Simulation summary

We ran r2SCAN with HSE06 band edges on the point defect C_N in monoclinic Ba1 Mg3 N4 Ti1 (Cm, No. 8) (2a position with (x, y, z) = (0.62, 0, 0.37)) and found that its (+1/0) CTL above the VBM is 0.54 eV, its (+1/0) CTL below the CBM is 2.78 eV, its (0/-1) CTL above the VBM is 1.26 eV and its (0/-1) CTL below the CBM is 2.07 eV. We ran r2SCAN+rVV10 on monoclinic Au2 Br1 Cs4 H1 (P2/m, No. 10) and found that its volume per atom is 43 Å³/atom. We ran r2SCAN with HSE06 band edges on the point defect Cr_Zn in trigonal Ba1 O2 Se2 Sr1 Zn2 (P3m1, No. 156) (Wyckoff position 1c at (2/3, 1/3, 0.77)) (remark: further charges may be stable) and found that its luminescence band width at room temperature for capture of a hole by the defect with charge 0 is 0.48 eV. We ran r2SCAN on orthorhombic Ag5 Sn2 Sr1 (Immm, No. 71) and found that its CIE L* is 83, its CIELAB red-green coordinate a* is -2, its colour coordinate b* is 14 and its chroma C* is 14. We ran r2SCAN on tetragonal Al1 Pt4 Si1 (P4/mmm, No. 123) and found that its average atomic basin volume of platinum from Bader analysis is 20.6 Å^3, its average atomic basin volume of aluminum from Bader analysis is 4.1 Å^3 and its average atomic basin volume of silicon from Bader analysis is 7.5 Å^3. We ran r2SCAN on tetragonal Fe1 Ir1 Ti4 (P4/mmm, No. 123) and found that its ħω_p (intraband, unscreened) is 3.73 eV, its minimum unscreened ħω_p over polarizations is 2.87 eV, its lowest plasmon energy is 10.57 eV, its α_s (opaque sample) is 42 %, its visible transmittance T_vis at a film thickness of 10 nm is 14 % and its hyperbolic window width is 0.00 eV. When YAg2Sn3Se6 (C2/m) is calculated with r2SCAN+rVV10, the ħω_p (intraband, unscreened) is 2.41 eV, the minimum unscreened ħω_p over polarizations is 2.31 eV, the lowest plasmon energy is 15.37 eV, the α_s (opaque sample) is 62 %, the visible transmittance T_vis at a film thickness of 10 nm is 33 % and the hyperbolic window width is 0.00 eV. When LiNi2Si (Fm-3m) is calculated with r2SCAN, the average QTAIM charge of Li is 0.83 e, the average QTAIM charge of Ni is -0.47 e and the average QTAIM charge of Si is 0.12 e. When rhombohedral C1 Si5 (R32, No. 155) ((0001) in-plane biaxial strain of -0.5%) is calculated with N12, the energy relative to the unstrained structure is 0.749 meV atom⁻¹ and the average in-plane normal stress (+ tensile, − compressive) is -1.438 GPa. We ran r2SCAN+rVV10 shifted to the HSE06 gap on orthorhombic Pd1 Te3 Y2 (Pnma, No. 62) and found that its theoretical offset of the absorption onset above the band gap is 0.24 eV, its direct optical absorption onset E_onset at 10 μm⁻¹ is 1.43 eV, its direct contribution to the absorption coefficient at 589 nm is 23 per μm and its maximum theoretical PV efficiency for a 0.5-micrometer-thick absorber (direct absorption only) is 18.3 %. When rhombohedral Co2 Mn3 (R-3m, No. 166) is calculated with r2SCAN, the Mn 3d contribution to N(E_F) in states per eV per Mn atom is 0.60 and the Co 3d contribution to N(E_F) in states per eV per Co atom is 0.45. When trigonal Cl6 Hg3 Se2 Zr1 (P-3m1, No. 164) is calculated with r2SCAN+rVV10 shifted to the HSE06 gap, the long-wavelength refractive index is 2.13, the electronic dielectric constant is 4.55, the RI at 589 nm is 2.23, the static electronic birefringence is 0.081, the birefringence at 589 nm is 0.095 and the Abbe coefficient is 16. We ran PBEsol+SOC on tetragonal Cr1 Pb1 Pt6 (P4/mmm, No. 123) and found that its magnetic moment per atom is 0.3 μB per atom. We ran r2SCAN+rVV10 on Cu2HgSn2O4 (Pm) and found that its density is 8.63 g/cc, its formation energy with respect to competing phases is 60 meV atom⁻¹, its E_coh per atom is 4.28 eV per atom and its density of states at the Fermi energy is 0.09 per eV per atom. When orthorhombic Al8 Ir2 Ti1 (Immm, No. 71) is calculated with r2SCAN, the Ti-site V_zz is -3.18 ×10²¹ V/m², the quadrupole asymmetry parameter for titanium is 0.80, the size of the Ti NMR quadrupolar coupling C_Q is 19.0 MHz and the highest zero-field quadrupole resonance frequency of the Ti nuclei is 3.79 MHz. We ran r2SCAN+rVV10 on triclinic C18H14N4O6Zn (P-1, No. 2) and found that its average atomic basin volume of zinc from Bader analysis is 9.2 Å^3, its average atomic basin volume of carbon from Bader analysis is 9.4 Å^3, its average atomic basin volume of oxygen from Bader analysis is 16.6 Å^3, its average atomic basin volume of nitrogen from Bader analysis is 12.4 Å^3 and its average atomic basin volume of hydrogen from Bader analysis is 4.6 Å^3.